Calculated properties

formula	symmetry	functional	remark	result
ordered In0.75Al0.25As0.75Sb0.25	Pmm2	LDA	without LO-TO splitting	highest zone-center phonon frequency 328 cm⁻¹
Na2RuO3	C2/m	HSE06	-	calculated least direct gap 2.21 eV